Simulation summary

derived from HSE06, and from the study of self-trapping (r2SCAN, with the carrier's self-interaction removed), with any spin-orbit correction gives Bi2(SeO3)3 (bismuth selenite) in #14 a calculated Eg (incl. any SOC shift) − small electron polaron level depth of 0.69 eV.